Computed values

- NiMnGe in P4/nmm, pair: Mn Ni: PET-OMATPES, in a cluster expansion on structures that the potential relaxed and DFT didn't (remark: or higher) temperature of full disorder by a learned potential's cluster expansion 4000 K